* Cu5ZnAl3 in #189: PBEsol, quasi-harmonic to first order, at constant pressure heat capacity at constant pressure at 300 K by PBEsol 216.9 J/(mol K)
* PrB2C2 in #127: PBEsol, quasi-harmonic to first order, at constant pressure heat capacity at constant pressure at 300 K by PBEsol 73.0 J/(mol K)
* NaAlS2 in #166: PBEsol, quasi-harmonic to first order, at constant pressure, with the electrons' part, if any heat capacity at constant pressure at 300 K by PBEsol 91.2 J/(mol K)
* LuNiCu4 in #216: PBEsol, quasi-harmonic to first order, at constant pressure, with the electrons' part, if any heat capacity at constant pressure at 300 K by PBEsol 149.4 J/(mol K)
* barium metatantalate (BaTa2O6) in #55: PBEsol, quasi-harmonic to first order, at constant pressure, with the electrons' part, if any heat capacity at constant pressure at 300 K by PBEsol 176.4 J/(mol K)
* LiCdBi in #216: PBEsol, quasi-harmonic to first order, at constant pressure heat capacity at constant pressure at 300 K by PBEsol 73.5 J/(mol K)
* Pd3Pb2S2 in #199: PBEsol, quasi-harmonic to first order, at constant pressure, with the electrons' part, if any heat capacity at constant pressure at 300 K by PBEsol 170.1 J/(mol K)
* magnesium nitride chloride (Mg2NCl) in #166: PBEsol, quasi-harmonic to first order, at constant pressure, with the electrons' part, if any heat capacity at constant pressure at 300 K by PBEsol 84.8 J/(mol K)
* Ga2Al3SiSb4 in #5: PBEsol, quasi-harmonic to first order, at constant pressure, with the electrons' part, if any heat capacity at constant pressure at 300 K by PBEsol 233 J/(mol K)
* ThB4 in P4/mbm: PBEsol, quasi-harmonic to first order, at constant pressure, with the electrons' part, if any heat capacity at constant pressure at 300 K by PBEsol 77.0 J/(mol K)
* Th3NbInSn4 in #63: PBEsol, quasi-harmonic to first order, at constant pressure heat capacity at constant pressure at 300 K by PBEsol 225.0 J/(mol K)